Simulation summary

When Al2AsP (P3m1) is calculated with PET-OMAD-S (machine-learned potential), the formation energy per atom is -0.49 eV per atom.

We ran scattering in proportion to the density of states in r2SCAN with spin-orbit coupling on K<sub>2</sub>CuP (No. 63) (temperature: 600, doping: 21) and found that its Seebeck coefficient α with DOS-proportional scattering at an n-type doping level of 10²¹ cm⁻³ and 600 K is 8 μV K⁻¹ and its S (p-type, 10²¹ cm⁻³, 600 K, 1/τ ∝ DOS) is 148 μV K⁻¹.

When Th<sub>2</sub>GeTe<sub>2</sub> (No. 166) is calculated with r2SCAN+rVV10, the total magnetic moment per atom is 0.00 Bohr magnetons per atom.

We ran r2SCAN+U on Ag6V2F9 (P1) and found that its calculated density is 6.44 g/cc, its energy relative to the most stable decomposition products is 18 meV/atom and its electronic density of states at the Fermi level N(E<sub>F</sub>) is 0.12 per eV per atom.

We ran DFT (r2SCAN) on VW (Pm-3m) and found that its D(E) averaged from about 0.4 eV below to about 0.4 eV above E<sub>F</sub> is 0.852 states/eV per atom.

We ran DFT (PBEsol) on TiAgGa<sub>2</sub> (No. 187) and found that its calculated density is 7.662 g/cc, its mean nearest-neighbour (NN) spacing is 2.750 Å, its a-axis length is 2.909 Å, its lattice constant c is 8.727 Å and its average Ga-site bond length (12 nearest neighbors) is 2.831 Å.

We ran DFT (r2SCAN) on RbTiTe<sub>2</sub> (No. 160) (remark: the magnetic order is undecided) and found that its site magnetic moment (max.) is 0.93 μ_B and its magnetization is 0.00 T.

When CdBr<sub>2</sub> (No. 166) is calculated with HSE06+D3, the calculated lowest direct bandgap is 1.61 eV and the calculated density is 4.61 g/cc. In the lab, CdBr2 (C19, R-3m) shows a density of 5.192 g/cm³.

We ran G0W0@r2SCAN on chalcopyrite CdSiAs<sub>2</sub> and found that its smallest direct quasiparticle gap from G0W0 on top of r2SCAN is 1.49 eV and its smallest vertical gap minus band gap by single-shot GW on r2SCAN orbitals is 0.00 eV. In experiments on CdSiAs2 (I-42d), the band gap is 1.55 eV (chalcopyrite, at Γ).

We ran DFT (PBEsol) on ordered Ge<sub>0.125</sub>Si<sub>0.875</sub> (No. 121) and found that its atomic volume is 20.3 Å³ per atom.

When CuBS<sub>3</sub> (No. 14) is calculated with hybrid DFT (HSE06), the calculated lowest direct bandgap is 2.22 eV.

We ran DFT (r2SCAN) on KB<sub>6</sub> (No. 221) and found that its isochoric thermal pressure coefficient γ<sub>V</sub> at 300 K from r²SCAN is 1.97 MPa/K.

When CsAu (No. 194) is calculated with DFT (r2SCAN), the calculated density is 6.76 g/cc, the energy relative to the most stable decomposition products is 8 meV/atom, the cohesion energy is 2.41 eV per atom and the electronic density of states at the Fermi level N(E<sub>F</sub>) is 0.35 per eV per atom. When CsAu (CsCl type, Pm-3m) is measured, the density is 7.065 g/cm³.

When ordered Mg<sub>0.2</sub>Zn<sub>0.8</sub>S (No. 160) (+2% isotropic strain within the (0001) plane) is calculated with DFT-LDA, the perpendicular strain ε<sub>⊥</sub> along the (0001) normal is -1.340 %.

When a freestanding sheet of ordered HfS<sub>0.5</sub>Se<sub>1.5</sub> (in-plane strain: +1.5%, biaxial) is calculated with HSE06@PBE, the calculated band gap is 1.68 eV.

When GaP is calculated with DFT-LDA, the compression modulus is 91 GPa. Experiment gives it a bulk modulus of 89 GPa (cubic).

When Pd3CdTlPb (P-6m2) is calculated with DFT (PBEsol), the intrinsic (phonon-limited) resistivity along the easy transport direction at 300 K is 6.19 micro-ohm cm, the ratio of the resistivity along the least conductive direction to that along the most conductive is 5.11 and the line resistivity at 8 nm linewidth and 300 K (square cross-section) is 11.5 micro-ohm cm.

When CuBr (No. 87) is calculated with r2SCAN+D4, the calculated density is 5.88 g/cc and the energy relative to the most stable decomposition products is 138 meV/atom. Measurements on CuBr (zincblende, F-43m) find a density of 5.17 g/cm³.

When Mo<sub>2</sub>VCrO<sub>6</sub> (R-3, #148) is calculated with r2SCAN+U, the formation energy per atom is -2.18 eV per atom.

We ran hybrid DFT (HSE06) on Ge<sub>2</sub>TeI<sub>2</sub> (No. 166) and found that its calculated band gap is 1.64 eV.

When a sheet of AsSbSe2Te (two layers, turned 180°, Se over Te) is calculated with PBE+D3(BJ), the interlayer binding energy of the bilayer is 0.412 J/m^2.

When YIr3 (R-3m) is calculated with DFT (r2SCAN), the calculated density is 15.75 g/cc, the energy relative to the most stable decomposition products is 12 meV/atom, the cohesion energy is 7.02 eV per atom and the electronic density of states at the Fermi level N(E<sub>F</sub>) is 0.91 per eV per atom.

When RbMg<sub>4</sub>Sb<sub>3</sub> (No. 123) is calculated with r2SCAN+rVV10, averaged at 300 K, the mean hole effective mass m<sub>h</sub>* is 0.65 m_0.

We ran DFT (r2SCAN) on BeAl<sub>2</sub>C<sub>2</sub> (No. 62) and found that its total magnetic moment per atom is 0.00 Bohr magnetons per atom.